Simulation summary

formula & space group & functional & cell volume [Å³] & number of formula units Z \\
\hline
La$_{2}$Mg$_{4}$RhPd & Amm2 & DFT-r2SCAN & 374.6 & 2 \\